[r2SCAN meta-GGA] triclinic Al4Zn4Mg3Cu5LiSe16 (P1): unit-cell volume (33 atoms) = 733.6 Å³
[GGA-PBEsol] tetragonal iron disilicide (I4/mmm): unit cell volume = 68.74 Å³, number of formula units Z = 2
[LAK] tetragonal BiSrK (P4/nmm): cell volume V = 283.7 Å³, number of atoms in the cell = 6
[HSEsol] tetragonal Al8NiTi2 (P4/mmm): volume of the conventional unit cell (11 atoms) = 165.3 Å³
[rVV10] hexagonal titanium ditelluride (P6_3/mmc): unit-cell volume (Z = 2) = 168.0 Å³
[PET-OMat-S (machine-learned potential)] orthorhombic LiK2As (Cmcm): unit-cell volume = 497.9 Å³, number of formula units Z = 4
[SevenNet-l3i5 (machine-learned potential)] trigonal MoCrC (P3m1): cell volume V = 34.27 Å³, number of formula units Z = 1
[r²SCAN+rVV10] monoclinic MgBi4S7 (C2/m): volume of the conventional unit cell = 584.4 Å³, number of atoms in the cell = 24, volume per atom = 24.35 Å³
[PET-OMAD-S (machine-learned potential)] Ga3Al2P2As3 (Cm): cell volume (20 atoms) = 434.9 Å³
[DFT-LDA] In2GaAlN4 (P3m1): unit cell volume = 102.8 Å³, number of formula units Z = 1
[PBE+D3(BJ)] rhombohedral ZnSiS3 (R3m): cell volume V (hexagonal axes, Z = 3) = 274.9 Å³, volume per atom = 18.33 Å³
[vdW-DF3-opt1] O1-nickel dioxide (remark: doubtful: it relaxed to a cell whose proportions differ from the given one's by over 8%): unit-cell volume = 28.68 Å³, number of atoms in the cell = 3, volume per atom = 9.561 Å³
[r2SCAN meta-GGA] Co9Ni (P-3m1): conventional cell volume = 214.2 Å³, number of atoms in the cell = 20
[DFT-LDA] rhombohedral CrBaF6 (R-3m): cell volume (hexagonal axes) = 309.1 Å³, number of atoms in the cell = 24
[SevenNet-l3i5 (machine-learned potential)] chalcopyrite silver gallium diselenide: volume of the conventional unit cell = 413.8 Å³, number of atoms in the cell = 16
[r²SCAN+rVV10] ZrNi3Ge2 (C2/m): unit cell volume = 493.6 Å³, number of atoms in the cell = 36
[r²SCAN+U] tetragonal WFeSr3O7 (I4mm): cell volume V (Z = 2) = 325.7 Å³
[r2SCAN meta-GGA] tetragonal Cs2GeClBr5 (I4mm): unit cell volume (Z = 2) = 622.8 Å³
[r2SCAN meta-GGA] tetragonal RuCo3Sc2Si4 (P-4m2): unit-cell volume (10 atoms) = 140.3 Å³
[r2SCAN meta-GGA] monoclinic Ti7O9N2 (C2/m): unit cell volume = 382.7 Å³, number of formula units Z = 2
[HSE06+D3] α-lanthanum(III) sulfide: conventional cell volume (Z = 4) = 477.4 Å³, volume per atom = 23.87 Å³
[GGA-PBEsol] BaMnRhAsP (C2221): volume of the unit cell = 386.4 Å³, number of formula units Z = 4, volume per atom = 19.32 Å³
[r2SCAN meta-GGA] orthorhombic NiNd2Ge3 (Pmm2): cell volume = 127.0 Å³, number of formula units Z = 1
[WC] trigonal ordered ZnS0.5Te0.5 (P3m1): unit cell volume = 93.49 Å³, number of atoms in the cell = 4
[r2SCAN meta-GGA] rhombohedral chromic oxide (R-3c): cell volume (hexagonal axes, Z = 6) = 288.9 Å³
[r2SCAN meta-GGA] hexagonal GdBaSi4N7 (P6_3mc): unit cell volume (26 atoms) = 318.2 Å³
[GGA-PBEsol] hexagonal InNiY (P-62m): unit cell volume = 175.0 Å³, number of atoms in the cell = 9
[HSE06 hybrid DFT] monoclinic SnY4SbSeS (P2/m): unit-cell volume = 209.4 Å³, number of formula units Z = 1, volume per atom = 26.17 Å³
[r2SCAN meta-GGA] rhombohedral GaLuB2O6 (R-3): unit cell volume (hexagonal axes, 30 atoms) = 297.4 Å³
[PET-OMat-S (machine-learned potential)] cubic Zn4MoZr (F-43m): unit-cell volume (Z = 4) = 368.4 Å³
[r2SCAN meta-GGA] tetragonal Sn2Ag6Mg (P4_2/mnm): unit cell volume (18 atoms) = 339.7 Å³
[PET-MAD-S 1.6 (machine-learned potential)] Cd2Zr3O8 (C2/m): conventional cell volume (26 atoms) = 367.6 Å³